Computed values

YBiO3 (C2/m) by DFT (r2SCAN) -> formation energy -2.5 eV/atom
Ca₂LaAg₂Al₇ (R3̄m) by DFT (PBEsol) -> formation energy -0.4 eV/atom
HgPdTeO₆ (P3̄1c) by DFT (r2SCAN) -> formation energy -0.7 eV/atom
LuAg₂In (I4/mmm) by OFR2 -> formation energy -0.3 eV/atom
LaCuAuGe2 (I-4m2) by PET-OMAD-S (machine-learned potential) -> formation energy -0.6 eV/atom
ZnSn₂Sb₂ (Cmc2₁) by r2SCAN+rVV10 -> formation energy 0.0 eV/atom
cubic double perovskite Sr₂AlNbO₆ by DFT (r2SCAN) -> formation energy -3.3 eV/atom
KNa₂UBr₆ (R3) by r2SCAN+U -> formation energy -1.8 eV/atom
YNiSi (P-6m2) by SevenNet-l3i5 (machine-learned potential) (remark: doubtful: it relaxed to a cell whose proportions differ from the given one's by over 8%) -> formation energy -0.8 eV/atom
BaPt₃As (Cmcm) by DFT (r2SCAN) -> formation energy -0.7 eV/atom
SrHfPd₂Al (I4̄m2) by DFT (r2SCAN) -> formation energy -0.6 eV/atom
Hf₃IrAu₂Al₃ (P6̄2m) by DFT (PBEsol) -> formation energy -0.8 eV/atom